Simulation summary

Compound & Space group & Method & Result \\
\hline
Pt5Zn & C2/m & GGA-PBEsol & unit cell volume 176.8 Å³; number of formula units Z 2; volume per atom 14.73 Å³ \\
double perovskite Ba2MgMoO6 & - & r²SCAN & unit cell volume 530.4 Å³; number of formula units Z 4; volume per atom 13.26 Å³ \\
Nb3CN2 & C2/m, monoclinic & GGA-PBEsol & unit cell volume (24 atoms) 256.2 Å³; volume per atom 10.67 Å³ \\
MoF3 & R-3c & r²SCAN+U & unit cell volume (hexagonal axes, 24 atoms) 340.3 Å³; volume per atom 14.18 Å³ \\
In5PSb4 & R3m, rhombohedral & r²SCAN & unit cell volume (hexagonal axes) 997.8 Å³; number of formula units Z 3 \\
Pr2Cd6O8(O2) & C2/m & r²SCAN & unit cell volume (Z = 2) 552.6 Å³ \\
Cs2NaTiCl6 & Fm-3m, cubic & PET-OMat-S (machine-learned potential) & unit cell volume (40 atoms) 1177 Å³ \\
Nb2Co2Cu & P4/mbm, tetragonal & r²SCAN & unit cell volume 138.4 Å³; number of formula units Z 2; volume per atom 13.84 Å³ \\
A15 Mo3Al & Pm-3n, cubic & r²SCAN & unit cell volume 121.0 Å³; number of formula units Z 2 \\
Cu & Fm-3m & GGA-PBEsol & unit cell volume (4 atoms) 45.43 Å³ \\
Zn3FeSn4P16O48 & P2 & r²SCAN & unit cell volume 958.3 Å³; number of formula units Z 1; volume per atom 13.31 Å³ \\
Pt2CuZn4 & P21/c & r²SCAN & unit cell volume (14 atoms) 213.6 Å³ \\
AuBiIn & F-43m, cubic & RPBE & unit cell volume (12 atoms) 339.7 Å³ \\
Mn2MoIn & Fm-3m, cubic & r²SCAN & unit cell volume 259.2 Å³; number of formula units Z 4 \\
AlIn2BNP3 & Cm & HSE & unit cell volume (16 atoms) 284.6 Å³ \\
BaPt3Si & P4mm & r²SCAN & unit cell volume 98.65 Å³; number of atoms in the cell 5 \\
CeNi5 & P6/mmm, hexagonal & r²SCAN & unit cell volume (6 atoms) 80.34 Å³ \\
Pb2Cd2S3Te & Pm & r²SCAN+rVV10 & unit cell volume (8 atoms) 236.2 Å³; volume per atom 29.53 Å³ \\
Ag4SiGeSeS5 & Cm, monoclinic & r²SCAN & unit cell volume (24 atoms) 536.2 Å³ \\
ThRhGe3 & I4mm, tetragonal & r²SCAN & unit cell volume (Z = 2) 194.1 Å³; volume per atom 19.41 Å³ \\
Mg2BrI3 & Pm & HSE06+D3 & unit cell volume 200.8 Å³; number of formula units Z 1 \\
GeSe3 & Cc, monoclinic & r²SCAN+rVV10 & unit cell volume 489.0 Å³; number of formula units Z 4; volume per atom 30.56 Å³ \\
Cd4Te3S & Cm, monoclinic & PET-OMAD-S (machine-learned potential) & unit cell volume 506.9 Å³; number of formula units Z 2 \\
stannite Cu2HgGeS4 & I-42m & PET-MAD-S 1.6 (machine-learned potential) & unit cell volume 318.4 Å³; number of formula units Z 2; volume per atom 19.90 Å³ \\